Calculated properties

Within r²SCAN, hexagonal Y3RuGa3Si2 (space group #189) is found to have a (ρλ)_max (worst transport axis) of 34.9 ×10⁻¹⁶ Ω m². NbB2 on top of AlGaN2(000-1) was studied in r²SCAN with HSE06 band edges (remark: this method failed its lab check), where its n-type barrier height equals 1.92 eV and its p-type barrier height equals 2.26 eV. Within r²SCAN+rVV10, triclinic Er2Te5O13 (space group #2) is found to have a formation energy from the elements of -1.94 eV per atom. monoclinic CaZn2(OH)6·2H2O (space group #14) was studied in r²SCAN, where its C11 equals 83.1 GPa, its C12 equals 37.9 GPa, its C13 equals 21.3 GPa, its C22 equals 65.7 GPa, its C23 equals 15.0 GPa and its C33 equals 50.5 GPa. Within GGA-PBEsol, monoclinic MgZn3TeSe3 (space group #6) is found to have a lowest zone-centre optic mode frequency (negative when imaginary) of 49.63 cm-1. Within r²SCAN+U, FeInF3 (space group I4/mcm) is found to have a density ρ of 5.16 g/cm³. Within r²SCAN, tetragonal Ti4Pd15Au (space group #123) is found to have a principal plasma energy ratio ħω_p,mid/ħω_p,max of 1, a fraction of incident solar radiation absorbed by a flat surface of 37 %, a light transmittance τv of a layer of thickness 10 nm under daylight illumination of 12 %, a plasmonic quality factor −ε1/ε2 at 633 nm of 0.06, a reflectivity R(λ = 633 nm) of 67 % and a polarised reflectance contrast ΔR at 633 nm of 2 points. Within r²SCAN, orthorhombic Ca2ScO3 (space group #71) is found to have a bulk modulus B of 138 GPa. As measured, CuInSnSe4 (tetragonal) has a density of 5.58 g/cm³ (calculated from X-ray cell). Within r²SCAN+rVV10, orthorhombic CuInSnSe4 (space group #74) is found to have a rigidity modulus of 26.4 GPa, an elastic modulus of 70.2 GPa, a Poisson ratio of 0.33, a density ρ of 6.10 g/cm³, a bulk modulus of 68.5 GPa and an elastic anisotropy index Aᵁ of 1.3. monoclinic Sr2Sc2O2S3 (space group #12) was studied in MACE-MPA-0+D3(BJ) (machine-learned potential), where its bulk modulus B equals 65 GPa. Electrons in triclinic CaSi2O5 (space group #2) was studied in HSE06 with spin–orbit coupling, where its peak thermoelectric power factor per relaxation time at 300 K equals 2.8 ×10¹⁰ W/(m K² s), its peak thermoelectric power factor per relaxation time at 600 K equals 7.7 ×10¹⁰ W/(m K² s) and its peak thermoelectric power factor per relaxation time at 900 K equals 14 ×10¹⁰ W/(m K² s). In3NAsSb (space group P3m1) (-1% uniaxial strain along [1-100]) was studied in MACE-MPA-0 (machine-learned potential), where its average volume per atom equals 26.6 Å³ per atom. Within r²SCAN with HSE06 band edges, the point defect F_S in orthorhombic CuPdSbS3 (space group #19) (site 4a at 0.22 0.13 0.91) (remark: further charges may be stable) is found to have a luminescence band width at 300 K for capture of a hole by the defect with charge -1 of 0.30 eV. Within MACE-MPA-0 (machine-learned potential), the point defect Br_Se (next to 1 Ag and 3 Pt) in monoclinic Pt2AgSe4 (space group #10) (1 in 16) is found to have a substitution energy of 0.53 eV. cubic PbMn7O12 (space group #204) was studied in r²SCAN+U, where its number of 2p electrons per oxygen atom in filled states equals 5.0 and its occupied O 2p band centre relative to EF equals -4.17 eV. orthorhombic CaAl2Si2O7(OH)2·H2O (space group #63) was studied in r²SCAN (remark: has imaginary modes), where its lowest phonon frequency ω_min (imaginary shown as negative) equals -59 cm-1, its ω_max equals 3738 cm-1 and its highest zone-center longitudinal optical phonon frequency equals 3738 cm-1. Within PBEsol+D4, Na2ZnSiSe4 (space group I-42m) is found to have a C13 of 15.11 GPa, a C33 of 101.5 GPa, a C44 of 17.09 GPa and a ν_VRH of 0.282. Within r²SCAN with spin–orbit coupling, tetragonal CoRh2Ga3 (space group #123) is found to have a Co orbital moment for magnetization along the c axis of 0.038 μB and an orbital moment μL of Co for b-axis magnetisation of 0.038 μB. Within r²SCAN+rVV10, R-3m RbLuO2(0001) on a Fddd Ag2SeO4(001) substrate is found to have a work of separation per unit area of 0.50 J/m^2 and a minimum atom–atom distance between film and substrate of 2.97 angstrom. Within HSE, the point defect Ru_Nb in ferroelectric LN (space group #161) (remark: further charges may be stable) is found to have a luminescence band width at 300 K for capture of a hole by the defect with charge -1 of 0.66 eV. Ba3Rh3In2 (space group Pnma) was studied in r²SCAN, where its zz component of the In electric-field-gradient tensor in its principal axis system equals -12.1 ×10²¹ V/m², its In quadrupolar asymmetry parameter ηQ equals 0.91, its magnitude of the In quadrupole coupling constant equals 226 MHz and its position of the highest-frequency peak in the indium NQR spectrum equals 34.9 MHz. Within HSE, Mg on Y's site in Y4Hf3O12 (space group P-1) (site 2i at 0.11 0.13 0.4) is found to have a (+/-) thermodynamic transition level above the valence band edge of 1.16 eV and a (+/-) thermodynamic transition level below the conduction band edge of 4.96 eV. Electrons in hexagonal K6MgO4 (space group #186) was studied in HSE06 with spin–orbit coupling, where its S at carrier concentration 1e+18 cm⁻³ and T = 600 K equals -510 μV K⁻¹, its S at carrier concentration 1e+19 cm⁻³ and T = 600 K equals -314 μV K⁻¹, its S at carrier concentration 1e+20 cm⁻³ and T = 600 K equals -136 μV K⁻¹ and its S at carrier concentration 1e+21 cm⁻³ and T = 600 K equals -31 μV K⁻¹. CdSiAsP (space group I212121) was studied in r²SCAN, where its electron Fröhlich parameter αe equals 0.218, its polaronic binding energy of a conduction electron equals 7.4 meV, its m*_pol (electron) equals 0.32 m0, its hole–LO-phonon Fröhlich coupling αh equals 0.217, its polaron binding energy Ep (holes) equals 7.3 meV and its hole effective mass including the polaron correction equals 0.28 m0.